Computed values

Cu2MnO4 (I41/amd, no. 141) / HSE06 / magnitude of the largest Mn magnetic moment within atomic spheres: 3.86 Bohr magnetons